r2SCAN meta-GGA gives ScPt2 (C2/m, monoclinic) an interband part of Im ε(ω) at a photon energy of 0.5 eV of 21, an interband part of Im ε(ω) at a photon energy of 0.75 eV of 29, an interband part of Im ε(ω) at a photon energy of 1 eV of 31, an interband part of Im ε(ω) at a photon energy of 1.25 eV of 29, an interband part of Im ε(ω) at a photon energy of 1.5 eV of 28 and an interband part of Im ε(ω) at a photon energy of 2 eV of 22.